Simulation summary

1. Hf3Co7Ni2 in #166: r2SCAN energy above hull (E_hull) 49 meV per atom, atomisation energy per atom 5.37 eV per atom, total density of states (TDOS) at E_F 0.55 per eV per atom, unenhanced Sommerfeld coefficient γ 15.5 mJ/(mol K²), volumetric mass density 11.29 g/cm³, spin-orbit-corrected formation energy per atom -0.252 eV per atom
2. Sc4Ag3Au2 in #164: r2SCAN energy above hull (E_hull) 79 meV per atom, atomisation energy per atom 3.98 eV per atom, total density of states (TDOS) at E_F 0.75 per eV per atom, unenhanced Sommerfeld coefficient γ 15.93 mJ/(mol K²), volumetric mass density 8.50 g/cm³, spin-orbit-corrected formation energy per atom -0.495 eV per atom
3. Pt2Ge in #62: r2SCAN energy above hull (E_hull) 76 meV per atom, atomisation energy per atom 5.43 eV per atom, total density of states (TDOS) at E_F 0.22 per eV per atom, unenhanced Sommerfeld coefficient γ 1.53 mJ/(mol K²), volumetric mass density 16.37 g/cm³, spin-orbit-corrected formation energy per atom -0.304 eV per atom
4. Y12Co6Ag in #204: r2SCAN energy above hull (E_hull) 32 meV per atom, atomisation energy per atom 4.32 eV per atom, total density of states (TDOS) at E_F 0.84 per eV per atom, unenhanced Sommerfeld coefficient γ 37.4 mJ/(mol K²), volumetric mass density 5.56 g/cm³
5. Pd7Bi2Se2 in C2/m: r2SCAN energy above hull (E_hull) 82 meV per atom, atomisation energy per atom 3.71 eV per atom, total density of states (TDOS) at E_F 0.38 per eV per atom, unenhanced Sommerfeld coefficient γ 9.9 mJ/(mol K²), volumetric mass density 10.41 g/cm³, spin-orbit-corrected formation energy per atom -0.191 eV per atom
6. Ag5In4 in #2: r2SCAN energy above hull (E_hull) 57 meV per atom, atomisation energy per atom 2.66 eV per atom, total density of states (TDOS) at E_F 0.32 per eV per atom, unenhanced Sommerfeld coefficient γ 6.75 mJ/(mol K²), volumetric mass density 9.19 g/cm³
7. La2PtZn2 in C2/m: r2SCAN energy above hull (E_hull) 54 meV per atom, atomisation energy per atom 3.99 eV per atom, total density of states (TDOS) at E_F 0.84 per eV per atom, unenhanced Sommerfeld coefficient γ 9.85 mJ/(mol K²), volumetric mass density 8.12 g/cm³, spin-orbit-corrected formation energy per atom -0.688 eV per atom
8. NiIr in #166: r2SCAN energy above hull (E_hull) 90 meV per atom, atomisation energy per atom 5.82 eV per atom, total density of states (TDOS) at E_F 1.10 per eV per atom, unenhanced Sommerfeld coefficient γ 5.20 mJ/(mol K²), volumetric mass density 16.39 g/cm³, spin-orbit-corrected formation energy per atom 0.062 eV per atom
9. SrTaGe3 in #194: r2SCAN energy above hull (E_hull) 46 meV per atom, atomisation energy per atom 4.71 eV per atom, total density of states (TDOS) at E_F 0.24 per eV per atom, unenhanced Sommerfeld coefficient γ 2.85 mJ/(mol K²), volumetric mass density 7.67 g/cm³, spin-orbit-corrected formation energy per atom -0.433 eV per atom
10. Sn5Te4S in I4/mmm: r²SCAN+rVV10 energy above hull (E_hull) 56 meV per atom, atomisation energy per atom 3.32 eV per atom, total density of states (TDOS) at E_F 0.05 per eV per atom, unenhanced Sommerfeld coefficient γ 1.1 mJ/(mol K²), volumetric mass density 6.22 g/cm³, spin-orbit-corrected formation energy per atom -0.262 eV per atom
11. Sr3Zn3Al8 in #71: r2SCAN energy above hull (E_hull) 119 meV per atom, atomisation energy per atom 2.95 eV per atom, total density of states (TDOS) at E_F 0.37 per eV per atom, unenhanced Sommerfeld coefficient γ 12.2 mJ/(mol K²), volumetric mass density 3.76 g/cm³
12. Y6PtBi2 in #189: r²SCAN+rVV10 energy above hull (E_hull) 9 meV per atom, atomisation energy per atom 5.01 eV per atom, total density of states (TDOS) at E_F 0.55 per eV per atom, unenhanced Sommerfeld coefficient γ 11.70 mJ/(mol K²), volumetric mass density 7.52 g/cm³, spin-orbit-corrected formation energy per atom -0.845 eV per atom
13. Ba6RhPt2 in #58: r2SCAN energy above hull (E_hull) 15 meV per atom, atomisation energy per atom 3.77 eV per atom, total density of states (TDOS) at E_F 0.60 per eV per atom, unenhanced Sommerfeld coefficient γ 12.69 mJ/(mol K²), volumetric mass density 5.62 g/cm³, spin-orbit-corrected formation energy per atom -0.506 eV per atom
14. Ba3LaAl8 in #160: r2SCAN energy above hull (E_hull) 58 meV per atom, atomisation energy per atom 3.53 eV per atom, total density of states (TDOS) at E_F 0.39 per eV per atom, unenhanced Sommerfeld coefficient γ 10.9 mJ/(mol K²), volumetric mass density 4.30 g/cm³
15. AgAu2Zn8 in #71: r2SCAN energy above hull (E_hull) 35 meV per atom, atomisation energy per atom 2.06 eV per atom, total density of states (TDOS) at E_F 0.22 per eV per atom, unenhanced Sommerfeld coefficient γ 5.6 mJ/(mol K²), volumetric mass density 9.95 g/cm³, spin-orbit-corrected formation energy per atom -0.121 eV per atom
16. Ca2Pd4Si3 in #64: r2SCAN energy above hull (E_hull) 74 meV per atom, atomisation energy per atom 4.60 eV per atom, total density of states (TDOS) at E_F 0.43 per eV per atom, unenhanced Sommerfeld coefficient γ 9.18 mJ/(mol K²), volumetric mass density 6.42 g/cm³
17. Sc2Ni3Si5 in Ibam: r2SCAN energy above hull (E_hull) 0.0 meV per atom, atomisation energy per atom 5.26 eV per atom, total density of states (TDOS) at E_F 0.27 per eV per atom, unenhanced Sommerfeld coefficient γ 6.3 mJ/(mol K²), volumetric mass density 4.87 g/cm³
18. CaLa3Sn2 in #72: r2SCAN energy above hull (E_hull) 18 meV per atom, atomisation energy per atom 4.13 eV per atom, total density of states (TDOS) at E_F 0.38 per eV per atom, unenhanced Sommerfeld coefficient γ 5.40 mJ/(mol K²), volumetric mass density 5.65 g/cm³, spin-orbit-corrected formation energy per atom -0.738 eV per atom
19. La4AgTe3 in #13: r²SCAN+rVV10 energy above hull (E_hull) 39 meV per atom, atomisation energy per atom 4.85 eV per atom, total density of states (TDOS) at E_F 0.82 per eV per atom, unenhanced Sommerfeld coefficient γ 15.52 mJ/(mol K²), volumetric mass density 6.56 g/cm³, spin-orbit-corrected formation energy per atom -1.400 eV per atom
20. Rb2AuCdO in #11: r²SCAN+rVV10 energy above hull (E_hull) 78 meV per atom, atomisation energy per atom 2.65 eV per atom, total density of states (TDOS) at E_F 0.20 per eV per atom, unenhanced Sommerfeld coefficient γ 2.30 mJ/(mol K²), volumetric mass density 6.08 g/cm³, spin-orbit-corrected formation energy per atom -0.706 eV per atom
21. Y2Cu3Zn2 in #12: r2SCAN energy above hull (E_hull) 60 meV per atom, atomisation energy per atom 3.53 eV per atom, total density of states (TDOS) at E_F 0.74 per eV per atom, unenhanced Sommerfeld coefficient γ 12.18 mJ/(mol K²), volumetric mass density 6.74 g/cm³
22. Cu2HgSnSe2S2 in C2: r2SCAN energy above hull (E_hull) 20 meV per atom, atomisation energy per atom 3.17 eV per atom, total density of states (TDOS) at E_F 0.005 per eV per atom, unenhanced Sommerfeld coefficient γ 0.104 mJ/(mol K²), volumetric mass density 6.05 g/cm³, spin-orbit-corrected formation energy per atom -0.360 eV per atom
23. ordered La3BiTe0.5Se1.5 in #12: r²SCAN+rVV10 energy above hull (E_hull) 26 meV per atom, atomisation energy per atom 5.29 eV per atom, total density of states (TDOS) at E_F 0.44 per eV per atom, unenhanced Sommerfeld coefficient γ 6.18 mJ/(mol K²), volumetric mass density 7.06 g/cm³, spin-orbit-corrected formation energy per atom -1.861 eV per atom
24. MgPd15Cu4 in P4/mmm: r2SCAN energy above hull (E_hull) 12 meV per atom, atomisation energy per atom 4.08 eV per atom, total density of states (TDOS) at E_F 1.06 per eV per atom, unenhanced Sommerfeld coefficient γ 49.8 mJ/(mol K²), volumetric mass density 10.86 g/cm³